According to r2SCAN with spin–orbit coupling, Sr2LaGaSe5 (Cmc21) has a r²SCAN bandgap including SOC of 1.40 eV.
At the r2SCAN with spin–orbit coupling level, IrSbSe4 (C2/m, no. 12) shows a r²SCAN bandgap including SOC of 0.62 eV.
According to r2SCAN with spin–orbit coupling, KTlCaCl4 (I4mm, no. 107) has a r²SCAN bandgap including SOC of 4.41 eV.
According to r2SCAN with spin–orbit coupling, CsLiP2O6 (Fdd2, no. 43) has a r²SCAN bandgap including SOC of 6.18 eV.
At the r2SCAN with spin–orbit coupling level, SrScF5 (Immm, no. 71) shows a r²SCAN bandgap including SOC of 7.25 eV.
According to r2SCAN with spin–orbit coupling, La10Se19 (P42/n, no. 86) has a r²SCAN bandgap including SOC of 0.81 eV.
According to r2SCAN with spin–orbit coupling, HgSnF6 (R-3, no. 148) has a r²SCAN bandgap including SOC of 3.02 eV.
At the r2SCAN with spin–orbit coupling level, Cs3RbMo2S8 (P-3m1) shows a r²SCAN bandgap including SOC of 2.03 eV.
At the r2SCAN with spin–orbit coupling level, RbK3(SO4)2 (P-3m1, no. 164) shows a r²SCAN bandgap including SOC of 5.13 eV.
According to r2SCAN with spin–orbit coupling, Ca2AcPaP4 (P2/m) has a r²SCAN bandgap including SOC of 0.51 eV.
According to r2SCAN with spin–orbit coupling, Sr2CuZn2P3 (P63/mmc, no. 194) has a r²SCAN bandgap including SOC of 0.35 eV.
At the r2SCAN with spin–orbit coupling level, Cd(NO3)(OH) (P21/c, no. 14) shows a r²SCAN bandgap including SOC of 3.81 eV.